TiSi3C4 (space group P3m1), +0.8% uniaxial strain along [1-100] by PBEsol+DMFT → max. long-lived d moment (PM state) 0.013 μB, maximum equal-time d-shell moment 1.468 μB
AsFeTa (space group P-62m) by PBEsol+DMFT → max. long-lived d moment (PM state) 0.540 μB, maximum equal-time d-shell moment 1.796 μB, mass enhancement factor 1.688